DFT results

r²SCAN+rVV10 gives Rb2NaNpS4 [No. 10] a size of the spin moment per neptunium atom with spin-orbit interaction included of 2.19 μ_B and a size of the spin moment per sulfur atom with spin-orbit interaction included of 0.10 μ_B. r²SCAN+U predicts that Sr2CuPtO6 [P21/c] has a size of the spin moment per copper atom with spin-orbit interaction included of 0.74 μ_B, a size of the spin moment per platinum atom with spin-orbit interaction included of 0.47 μ_B, a size of the spin moment per oxygen atom with spin-orbit interaction included of 0.20 μ_B and a total spin mag. moment incl. SO coupling of 2.65 μB per formula unit. r2SCAN gives LaYSn [No. 139] a size of the spin moment per lanthanum atom with spin-orbit interaction included of 0.27 μ_B, a size of the spin moment per yttrium atom with spin-orbit interaction included of 0.22 μ_B and a total spin mag. moment incl. SO coupling of 1.06 μB per formula unit. r²SCAN+rVV10 predicts that Tl9AmSe6 [I4/m] has a size of the spin moment per americium atom with spin-orbit interaction included of 5.79 μ_B. r²SCAN+rVV10 predicts that TlAg3Br2Cl6 [No. 12] has a size of the spin moment per bromine atom with spin-orbit interaction included of 0.17 μ_B. r²SCAN+rVV10 gives HgPu2Br6 [No. 12] a size of the spin moment per plutonium atom with spin-orbit interaction included of 4.64 μ_B. r2SCAN gives double perovskite La2CuIrO6 [No. 2] a size of the spin moment per copper atom with spin-orbit interaction included of 0.58 μ_B. r2SCAN predicts that CeCuSbH [No. 156] has a size of the spin moment per cerium atom with spin-orbit interaction included of 0.95 μ_B. r²SCAN+rVV10 gives Rb2MgPa2Se6 [No. 12] a size of the spin moment per protactinium atom with spin-orbit interaction included of 0.89 μ_B. r²SCAN+U predicts that RaV(PO4)2 [C2/m] has a size of the spin moment per vanadium atom with spin-orbit interaction included of 0.80 μ_B. r2SCAN gives FeIrPd [No. 129] a size of the spin moment per iron atom with spin-orbit interaction included of 3.24 μ_B. r2SCAN gives Li7USe6 [R3] a size of the spin moment per uranium atom with spin-orbit interaction included of 1.20 μ_B. r²SCAN+U+rVV10 predicts that CsTlCoBr4 [No. 11] has a size of the spin moment per cobalt atom with spin-orbit interaction included of 2.58 μ_B. r²SCAN+U+rVV10 gives CsTlFe2Br8 [No. 2] a size of the spin moment per iron atom with spin-orbit interaction included of 3.88 μ_B. r²SCAN+U predicts that PbFe2V2O8F2 [C2/m] has a size of the spin moment per iron atom with spin-orbit interaction included of 4.02 μ_B. r2SCAN predicts that MnPt2 [No. 141] has a size of the spin moment per manganese atom with spin-orbit interaction included of 4.04 μ_B. r²SCAN+rVV10 predicts that K3PaU3S8 [No. 166] has a size of the spin moment per protactinium atom with spin-orbit interaction included of 0.81 μ_B, a size of the spin moment per uranium atom with spin-orbit interaction included of 2.36 μ_B and a total spin mag. moment incl. SO coupling of 9.57 μB per formula unit. r2SCAN predicts that TaCoRuIr [Pmmm] has a size of the spin moment per cobalt atom with spin-orbit interaction included of 1.33 μ_B. r²SCAN+U gives BiCrGeO6 [No. 102] a size of the spin moment per chromium atom with spin-orbit interaction included of 2.40 μ_B. r2SCAN predicts that FePt3O8 [No. 186] has a size of the spin moment per iron atom with spin-orbit interaction included of 3.71 μ_B and a total spin mag. moment incl. SO coupling of 4.03 μB per formula unit. r²SCAN+U+rVV10 gives CsKNiI4 [No. 11] a size of the spin moment per nickel atom with spin-orbit interaction included of 1.56 μ_B. r2SCAN predicts that Hf2Co3Ir [No. 166] has a size of the spin moment per hafnium atom with spin-orbit interaction included of 0.17 μ_B, a size of the spin moment per cobalt atom with spin-orbit interaction included of 1.64 μ_B and a total spin mag. moment incl. SO coupling of 4.03 μB per formula unit. r2SCAN gives RbNaNpF6 [P-31c] a size of the spin moment per neptunium atom with spin-orbit interaction included of 2.45 μ_B. r2SCAN gives Hf2FeRu [No. 123] a size of the spin moment per iron atom with spin-orbit interaction included of 1.16 μ_B. r2SCAN gives WMnAs2 [No. 31] a size of the spin moment per manganese atom with spin-orbit interaction included of 3.36 μ_B and a total spin mag. moment incl. SO coupling of 3.11 μB per formula unit. r²SCAN+rVV10 predicts that NpHIBr [No. 160] has a size of the spin moment per neptunium atom with spin-orbit interaction included of 3.24 μ_B. r2SCAN gives La8CoPdPt2 [No. 10] a size of the spin moment per cobalt atom with spin-orbit interaction included of 0.21 μ_B and a total spin mag. moment incl. SO coupling of 0.64 μB per formula unit. r2SCAN gives PbAlPuO6 [No. 163] a size of the spin moment per plutonium atom with spin-orbit interaction included of 1.08 μ_B. r2SCAN gives Gd3Mg3TlIn2 [No. 189] a size of the spin moment per gadolinium atom with spin-orbit interaction included of 7.18 μ_B. r2SCAN gives La2CoIr3Ge4 [No. 115] a size of the spin moment per cobalt atom with spin-orbit interaction included of 1.30 μ_B. r2SCAN predicts that TlCuIF2 [No. 11] has a size of the spin moment per copper atom with spin-orbit interaction included of 0.58 μ_B, a size of the spin moment per iodine atom with spin-orbit interaction included of 0.16 μ_B and a total spin mag. moment incl. SO coupling of 0.98 μB per formula unit. r²SCAN+rVV10 gives CsNaNp2Cl8 [C2/m] a size of the spin moment per neptunium atom with spin-orbit interaction included of 3.54 μ_B and a total spin mag. moment incl. SO coupling of 7.76 μB per formula unit.